Within r²SCAN, Mg3Se2S (space group P63/mmc) is found to have a volume of the unit cell of 705.6 Å³ and a number of atoms in the cell of 36.
Within HSE, manganous sulfide (MnS) (space group No. 186) (remark: not the ground state) is found to have a volume of the unit cell (Z = 2) of 91.89 Å³.
Ni₁₂Pd₂Ge₇ (space group No. 174) was studied in r²SCAN, where its volume of the unit cell equals 257.5 Å³, its number of atoms in the cell equals 21 and its volume per atom equals 12.26 Å³.
Ti₁₃Te₂₄ (space group No. 2) was studied in r2SCAN+rVV10, where its volume of the unit cell equals 987.2 Å³ and its number of atoms in the cell equals 37.
gunningite (ZnSO₄·H₂O) was studied in r²SCAN, where its volume of the unit cell (Z = 4) equals 354.2 Å³ and its volume per atom equals 9.840 Å³.
GdGa₂ (space group No. 191) was studied in PET-OMat-S (machine-learned potential), where its volume of the unit cell equals 64.89 Å³, its number of atoms in the cell equals 3 and its volume per atom equals 21.63 Å³.
V₂MoS₆ (space group No. 166) was studied in r2SCAN+rVV10, where its volume of the unit cell (hexagonal axes, 27 atoms) equals 483.0 Å³ and its volume per atom equals 17.89 Å³.
rock-salt rubidium bromide (space group No. 225) was studied in GGA-PBEsol, where its volume of the unit cell (8 atoms) equals 321.4 Å³.
lead hafnium oxide (PbHfO₃) (space group No. 38) was studied in DFT-LDA, where its volume of the unit cell equals 138.2 Å³ and its number of atoms in the cell equals 10.
Li₂AcBSe₃S (space group No. 8) was studied in SCAN0, where its volume of the unit cell equals 332.4 Å³ and its number of formula units Z equals 2.
Rb₂Sn₂O₃ (space group No. 166) was studied in PBE+D3(BJ), where its volume of the unit cell (hexagonal axes) equals 488.1 Å³ and its number of formula units Z equals 3.
orthorhombic indium(II) sulfide was studied in GGA-PBEsol, where its volume of the unit cell equals 184.3 Å³, its number of atoms in the cell equals 8 and its volume per atom equals 23.04 Å³.